Simulation summary

* Ba4 Bi2 O12 Pb1 Sn1 [R3, #146]: DFT-r2SCAN reflectance difference between polarizations at 555 nm 2 points